Calculations on Y5Co4Si6 (space group Immm) with PBE yield a unit cell volume of 528.0 Å³, a number of formula units Z of 2 and a volume per atom of 17.60 Å³. Calculations on NaSrNb3Te3O18 (space group P-3m1) with PBEsol yield a volume of the unit cell (Z = 1) of 350.2 Å³. Calculations on NbMnSi (space group P-62m) with r2SCAN yield a unit cell volume (9 atoms) of 129.2 Å³ and a volume per atom of 14.36 Å³. With LDA, we obtain for C (space group R-3) a unit cell volume (hexagonal axes) of 130.9 Å³ and a number of atoms in the cell of 24. Calculations on LuAgMg2S4 (space group Cmmm) with r2SCAN yield a cell volume V of 309.8 Å³ and a number of formula units Z of 2. With PBEsol, we obtain for LaRhAs (space group I41md) a unit cell volume of 256.6 Å³ and a number of atoms in the cell of 12. With PET-OMat-S+D3(BJ) (machine-learned potential), we obtain for 4H-tin disulfide a cell volume of 136.0 Å³ and a number of formula units Z of 2. Calculations on In6As5Sb (space group Cm) with PBEsol yield a unit cell volume (Z = 2) of 697.0 Å³ and a volume per atom of 29.04 Å³. With r2SCAN, we obtain for SrPo (space group Fm-3m) a volume of the unit cell (8 atoms) of 322.5 Å³ and a volume per atom of 40.31 Å³. With r²SCAN+rVV10, we obtain for KSe2Br4 (space group P1) a unit cell volume of 471.1 Å³ and a number of formula units Z of 2. Calculations on In4AsSb3 (space group P3m1) with PET-OMat-S (machine-learned potential) yield a unit-cell volume of 278.7 Å³, a number of atoms in the cell of 8 and a volume per atom of 34.84 Å³. Calculations on Al2ClBr5 (space group Pm) with rev-vdW-DF2 yield a volume of the unit cell of 258.4 Å³ and a number of formula units Z of 1.